amorphous tantalum barium scandium silicon oxide (Ta0.52Ba0.25Sc0.15Si0.08O1.935)
functional: r2SCAN with HSE06's shift
remark: a learned potential made the glass
computed E_Tauc: 5.10 eV
optical constant n at 633 nm: 1.976

amorphous Hf-Ti-O (cation ratio Hf:Ti = 73:27)
functional: r2SCAN with HSE06's shift
remark: a learned potential made the glass
computed E_Tauc: 4.277 eV
optical constant n at 633 nm: 2.176

amorphous SiBON (22.7 at.% Si, 15.8 at.% B, 46.1 at.% O and 15.4 at.% N)
functional: r2SCAN with HSE06's shift
remark: a learned potential made the glass
computed E_Tauc: 5.894 eV
optical constant n at 633 nm: 1.585

amorphous Ge-S-Te-Se (24 at.% S, 22 at.% Te and 12 at.% Se, balance Ge)
functional: r2SCAN with HSE06's shift
remark: a learned potential made the glass; this method failed a lab check: Tauc gap, between like materials
computed E_Tauc: 0.806 eV

amorphous Si22Zr18Zn6Te54 oxide
functional: r2SCAN with HSE06's shift
remark: a learned potential made the glass
computed E_Tauc: 3.835 eV
optical constant n at 633 nm: 1.979

amorphous In50Ge30W20 oxide
functional: r2SCAN with HSE06's shift
remark: a learned potential made the glass
computed E_Tauc: 3.83 eV
optical constant n at 633 nm: 1.997

amorphous As34In6Se60
functional: r2SCAN with HSE06's shift
remark: a learned potential made the glass; this method failed a lab check: Tauc gap, between like materials
computed E_Tauc: 1.52 eV

amorphous Sn65Ge28In7 oxide
functional: r2SCAN with HSE06's shift
remark: a learned potential made the glass
computed E_Tauc: 2.388 eV
optical constant n at 633 nm: 2.025

amorphous SiMgON (35 at.% Si, 7.2 at.% Mg, 19.1 at.% O and 38.7 at.% N)
functional: r2SCAN with HSE06's shift
remark: a learned potential made the glass
computed E_Tauc: 4.650 eV
optical constant n at 633 nm: 1.886